First-principles data

crystal	space group	functional	n-type DOS effective mass [m_e]	NC (300 K) [per cm³]	gap to the next-higher conduction band in the same spin channel [eV]	effective mass of a hole (m*h) [m_e]	hole density-of-states effective mass [m_e]	effective density of states in the valence band at 300 K [per cm³]
Al2MnCl8	C2/c, #15	r2SCAN+U+rVV10	21	2.4e+21	0.02	16	7.8	5.5e+20